Calculations on holes in triclinic RuMo₂Se₄ (P1̄) with r2SCAN+SOC (remark: The undoped crystal's own electrons and holes change the coefficient by 10 μV/K or more up to 10¹⁸ per cm³ at 600 K and up to 10¹⁹ at 900 K, and the second set's often at heavier doping and lower temperature too. Those values, of which some even have their sign reversed, hang on the gap, and on giving electrons and holes the same relaxation time. r2SCAN usually makes a gap too narrow. HSE06 gives these bands a gap of 0.85 eV) yield a thermopower S with 1e+18 carriers/cm³ at 600 K of 346 uV/K, a thermopower S with 1e+19 carriers/cm³ at 600 K of 400 uV/K, a thermopower S with 1e+20 carriers/cm³ at 600 K of 221 uV/K and a thermopower S with 1e+21 carriers/cm³ at 600 K of 97 uV/K.

Calculations on holes in orthorhombic Mg₂OS (Pmmn) with r2SCAN+SOC yield a thermopower S with 1e+18 carriers/cm³ at 600 K of 674 uV/K, a thermopower S with 1e+19 carriers/cm³ at 600 K of 476 uV/K, a thermopower S with 1e+20 carriers/cm³ at 600 K of 278 uV/K and a thermopower S with 1e+21 carriers/cm³ at 600 K of 88 uV/K.

With r2SCAN+SOC, we obtain for holes in SrYCuTeS2 (Cmcm) (remark: The undoped crystal's own electrons and holes change the coefficient by 10 μV/K or more up to 10¹⁸ per cm³ at 900 K, and the second set's often at heavier doping and lower temperature too. Those values hang on the gap, and on giving electrons and holes the same relaxation time. r2SCAN usually makes a gap too narrow. HSE06 gives these bands a gap of 1.42 eV) a thermopower S with 1e+18 carriers/cm³ at 600 K of 593 uV/K, a thermopower S with 1e+19 carriers/cm³ at 600 K of 395 uV/K, a thermopower S with 1e+20 carriers/cm³ at 600 K of 198 uV/K and a thermopower S with 1e+21 carriers/cm³ at 600 K of 44 uV/K.

Calculations on holes in cubic Tl₃NbS₄ (I4̄3m) with HSE06+SOC yield a thermopower S with 1e+18 carriers/cm³ at 600 K of 731 uV/K, a thermopower S with 1e+19 carriers/cm³ at 600 K of 533 uV/K, a thermopower S with 1e+20 carriers/cm³ at 600 K of 336 uV/K and a thermopower S with 1e+21 carriers/cm³ at 600 K of 146 uV/K.